First-principles data

Q: What does r2SCAN give for W5AuBi in P2/m?
A: The cell volume (Z = 10) is 1306 Å³.

Q: What does vdW-DF3-opt1 give for ZnSnP2 in No. 115?
A: The cell volume (4 atoms) is 89.60 Å³.

Q: What does r²SCAN+rVV10 give for TaNi2Te2 in No. 62?
A: The cell volume is 395.4 Å³ and the number of formula units Z is 4.

Task: estimate the HSE06 result for antiperovskite La3AlC.
Answer: cell volume 142.6 Å³ and number of atoms in the cell 5

Q: What does HSE06 give for SrCa2MoN4 in No. 31?
A: The cell volume is 279.1 Å³ and the number of atoms in the cell is 16.

Task: estimate the PBEsol result for Mg5ZnSe6 in C2/m.
Answer: cell volume (Z = 2) 478.2 Å³

Task: estimate the HSE06+D3(BJ) result for AsPTe3 in No. 8.
Answer: cell volume 512.8 Å³ and number of atoms in the cell 20

Q: What does HSE06 give for Ba7BeGe8O24 in No. 1?
A: The cell volume (Z = 1) is 689.2 Å³.

Q: What does r2SCAN give for PuGa in No. 71?
A: The cell volume is 356.0 Å³ and the number of formula units Z is 8.

Task: estimate the PET-OMat-S (machine-learned potential) result for CdHgBe2S4 in No. 156.
Answer: cell volume 160.8 Å³ and number of formula units Z 1

Q: What does PBE+D3(BJ) give for IrS2 in No. 194?
A: The cell volume is 104.8 Å³ and the number of atoms in the cell is 6.

Task: estimate the SevenNet-l3i5 (machine-learned potential) result for Fe2SiP in No. 26.
Answer: cell volume (Z = 2) 91.92 Å³